Calculated properties

Calculations on orthorhombic GeB$_{2}$O$_{5}$ in No. 20 with r²SCAN yield a unit cell volume (32 atoms) of 426.9 Å³ and a volume per atom of 13.34 Å³.